Simulation summary

* Ba5P5I3 [C2/m, No. 12]: r²SCAN+rVV10 isochoric heat capacity (50 K) 160 J/(mol K), isochoric heat capacity (100 K) 242 J/(mol K), isochoric heat capacity (200 K) 291 J/(mol K), isochoric heat capacity (298 K) 307 J/(mol K), isochoric heat capacity (600 K) 320 J/(mol K), isochoric heat capacity (1000 K) 322 J/(mol K)
* ordered Mg0.125Zn0.875O [Cm, No. 8]: DFT (r2SCAN) isochoric heat capacity (50 K) 7.2 J/(mol K), isochoric heat capacity (100 K) 17.2 J/(mol K), isochoric heat capacity (200 K) 31.6 J/(mol K), isochoric heat capacity (298 K) 39.4 J/(mol K), isochoric heat capacity (600 K) 46.8 J/(mol K), isochoric heat capacity (1000 K) 48.8 J/(mol K)
* YF3 [Pm-3m]: DFT (r2SCAN) isochoric heat capacity (50 K) 28.0 J/(mol K), isochoric heat capacity (100 K) 54.0 J/(mol K), isochoric heat capacity (200 K) 77.6 J/(mol K), isochoric heat capacity (298 K) 87.6 J/(mol K), isochoric heat capacity (600 K) 96.4 J/(mol K), isochoric heat capacity (1000 K) 98.4 J/(mol K); vs observed: YF3 (Pnma): heat capacity 86.9 J/(mol K) (298 K)
* (H3O)2ZrF6 [C2/c, No. 15]: r²SCAN+rVV10 isochoric heat capacity (50 K) 34 J/(mol K), isochoric heat capacity (100 K) 90 J/(mol K), isochoric heat capacity (200 K) 168 J/(mol K), isochoric heat capacity (298 K) 212 J/(mol K), isochoric heat capacity (600 K) 274 J/(mol K), isochoric heat capacity (1000 K) 314 J/(mol K)
* α-Si3N4: DFT (r2SCAN) isochoric heat capacity (50 K) 2.8 J/(mol K), isochoric heat capacity (100 K) 17.5 J/(mol K), isochoric heat capacity (200 K) 57.4 J/(mol K), isochoric heat capacity (298 K) 91.0 J/(mol K), isochoric heat capacity (600 K) 142.1 J/(mol K), isochoric heat capacity (1000 K) 161.7 J/(mol K); vs observed: heat capacity 100 J/(mol K) (α)
* BiScTe3 [R3m, No. 160]: r²SCAN+rVV10 isochoric heat capacity (50 K) 64.5 J/(mol K), isochoric heat capacity (100 K) 100.5 J/(mol K), isochoric heat capacity (200 K) 117.5 J/(mol K), isochoric heat capacity (298 K) 121.5 J/(mol K), isochoric heat capacity (600 K) 124.0 J/(mol K), isochoric heat capacity (1000 K) 124.5 J/(mol K)
* La2Cl5 [P21/m]: r²SCAN+rVV10 isochoric heat capacity (50 K) 55.3 J/(mol K), isochoric heat capacity (100 K) 117.6 J/(mol K), isochoric heat capacity (200 K) 156.1 J/(mol K), isochoric heat capacity (298 K) 165.9 J/(mol K), isochoric heat capacity (600 K) 172.2 J/(mol K), isochoric heat capacity (1000 K) 173.6 J/(mol K)
* hexagonal Gd2O2S: DFT (r2SCAN) isochoric heat capacity (50 K) 21.0 J/(mol K), isochoric heat capacity (100 K) 54.0 J/(mol K), isochoric heat capacity (200 K) 91.5 J/(mol K), isochoric heat capacity (298 K) 107.0 J/(mol K), isochoric heat capacity (600 K) 120.0 J/(mol K), isochoric heat capacity (1000 K) 123.0 J/(mol K)
* SrNiC2 [Amm2]: DFT (r2SCAN) isochoric heat capacity (50 K) 13.6 J/(mol K), isochoric heat capacity (100 K) 36.8 J/(mol K), isochoric heat capacity (200 K) 63.6 J/(mol K), isochoric heat capacity (298 K) 76.4 J/(mol K), isochoric heat capacity (600 K) 90.0 J/(mol K), isochoric heat capacity (1000 K) 95.6 J/(mol K)
* CuMg(SO4)2 [P2_1/c, No. 14]: DFT (r2SCAN) isochoric heat capacity (50 K) 29 J/(mol K), isochoric heat capacity (100 K) 79 J/(mol K), isochoric heat capacity (200 K) 149 J/(mol K), isochoric heat capacity (298 K) 191 J/(mol K), isochoric heat capacity (600 K) 256 J/(mol K), isochoric heat capacity (1000 K) 281 J/(mol K)
* PbAlO(BO3) [Pnma]: DFT (r2SCAN) isochoric heat capacity (50 K) 19.6 J/(mol K), isochoric heat capacity (100 K) 43.4 J/(mol K), isochoric heat capacity (200 K) 85.4 J/(mol K), isochoric heat capacity (298 K) 113.4 J/(mol K), isochoric heat capacity (600 K) 150.5 J/(mol K), isochoric heat capacity (1000 K) 164.5 J/(mol K)
* Ca4GeSe5 [I4, No. 79]: r²SCAN+rVV10 isochoric heat capacity (50 K) 85 J/(mol K), isochoric heat capacity (100 K) 174 J/(mol K), isochoric heat capacity (200 K) 226 J/(mol K), isochoric heat capacity (298 K) 238 J/(mol K), isochoric heat capacity (600 K) 247 J/(mol K), isochoric heat capacity (1000 K) 248 J/(mol K)
* Dy2Pd2Cd [P4/mbm, No. 127]: DFT (r2SCAN) isochoric heat capacity (50 K) 72.5 J/(mol K), isochoric heat capacity (100 K) 107.0 J/(mol K), isochoric heat capacity (200 K) 120.0 J/(mol K), isochoric heat capacity (298 K) 122.5 J/(mol K), isochoric heat capacity (600 K) 124.0 J/(mol K), isochoric heat capacity (1000 K) 124.5 J/(mol K)
* orthorhombic LuFeO3 [Pnma]: r²SCAN+U isochoric heat capacity (50 K) 16.0 J/(mol K), isochoric heat capacity (100 K) 40.0 J/(mol K), isochoric heat capacity (200 K) 79.0 J/(mol K), isochoric heat capacity (298 K) 98.5 J/(mol K), isochoric heat capacity (600 K) 117.0 J/(mol K), isochoric heat capacity (1000 K) 122.0 J/(mol K)
* ZrB12 [Fm-3m]: DFT (r2SCAN) isochoric heat capacity (50 K) 10 J/(mol K), isochoric heat capacity (100 K) 36 J/(mol K), isochoric heat capacity (200 K) 103 J/(mol K), isochoric heat capacity (298 K) 164 J/(mol K), isochoric heat capacity (600 K) 261 J/(mol K), isochoric heat capacity (1000 K) 299 J/(mol K); vs observed: heat capacity 116 J/(mol K) (UB12 type)
* 10H-ZnS: DFT (r2SCAN) isochoric heat capacity (50 K) 11.6 J/(mol K), isochoric heat capacity (100 K) 25.4 J/(mol K), isochoric heat capacity (200 K) 40.0 J/(mol K), isochoric heat capacity (298 K) 45.0 J/(mol K), isochoric heat capacity (600 K) 48.6 J/(mol K), isochoric heat capacity (1000 K) 49.4 J/(mol K); vs observed: ZnS (sphalerite, F-43m): heat capacity 11 cal/(mol K) (298 K)
* Ba4Cu3SnO9 [Pm-3n, No. 223]: DFT (r2SCAN) isochoric heat capacity (50 K) 75 J/(mol K), isochoric heat capacity (100 K) 190 J/(mol K), isochoric heat capacity (200 K) 314 J/(mol K), isochoric heat capacity (298 K) 364 J/(mol K), isochoric heat capacity (600 K) 406 J/(mol K), isochoric heat capacity (1000 K) 418 J/(mol K)
* 3R-Nb2CS2: r²SCAN+rVV10 isochoric heat capacity (50 K) 13.0 J/(mol K), isochoric heat capacity (100 K) 45.0 J/(mol K), isochoric heat capacity (200 K) 85.0 J/(mol K), isochoric heat capacity (298 K) 102.5 J/(mol K), isochoric heat capacity (600 K) 118.0 J/(mol K), isochoric heat capacity (1000 K) 122.5 J/(mol K)
* ZnCr5S8 [I-4m2, No. 119]: DFT (r2SCAN) isochoric heat capacity (50 K) 46 J/(mol K), isochoric heat capacity (100 K) 147 J/(mol K), isochoric heat capacity (200 K) 266 J/(mol K), isochoric heat capacity (298 K) 308 J/(mol K), isochoric heat capacity (600 K) 337 J/(mol K), isochoric heat capacity (1000 K) 346 J/(mol K)
* TiSn6F16 [C2/c]: r²SCAN+rVV10 isochoric heat capacity (50 K) 168 J/(mol K), isochoric heat capacity (100 K) 308 J/(mol K), isochoric heat capacity (200 K) 451 J/(mol K), isochoric heat capacity (298 K) 508 J/(mol K), isochoric heat capacity (600 K) 554 J/(mol K), isochoric heat capacity (1000 K) 566 J/(mol K)
* PbBi2Po2S2 [R-3m, No. 166]: r²SCAN+rVV10 isochoric heat capacity (50 K) 100.8 J/(mol K), isochoric heat capacity (100 K) 145.6 J/(mol K), isochoric heat capacity (200 K) 165.9 J/(mol K), isochoric heat capacity (298 K) 170.8 J/(mol K), isochoric heat capacity (600 K) 173.6 J/(mol K), isochoric heat capacity (1000 K) 174.3 J/(mol K)
* CeBr3 [P63/m]: r²SCAN+U isochoric heat capacity (50 K) 50.4 J/(mol K), isochoric heat capacity (100 K) 81.6 J/(mol K), isochoric heat capacity (200 K) 94.8 J/(mol K), isochoric heat capacity (298 K) 97.6 J/(mol K), isochoric heat capacity (600 K) 99.2 J/(mol K), isochoric heat capacity (1000 K) 99.6 J/(mol K); vs observed: heat capacity 24.308 cal/(mol K) (298 K)
* Sn5Se4 [P21/c]: r²SCAN+rVV10 isochoric heat capacity (50 K) 115.2 J/(mol K), isochoric heat capacity (100 K) 180.0 J/(mol K), isochoric heat capacity (200 K) 211.5 J/(mol K), isochoric heat capacity (298 K) 218.7 J/(mol K), isochoric heat capacity (600 K) 223.2 J/(mol K), isochoric heat capacity (1000 K) 224.1 J/(mol K)
* Cs2NbI2Br4 [I4/mmm]: r²SCAN+rVV10 isochoric heat capacity (50 K) 141.3 J/(mol K), isochoric heat capacity (100 K) 190.8 J/(mol K), isochoric heat capacity (200 K) 214.2 J/(mol K), isochoric heat capacity (298 K) 219.6 J/(mol K), isochoric heat capacity (600 K) 223.2 J/(mol K), isochoric heat capacity (1000 K) 224.1 J/(mol K)